Simulation summary

crystal; functional; result
sudovikovite (PtSe2); LDA; "unit-cell volume 57.57 Å³; number of formula units Z 1"
CsCl-type NpAs; MACE-MPA-0 (machine-learned potential); unit-cell volume (2 atoms) 42.83 Å³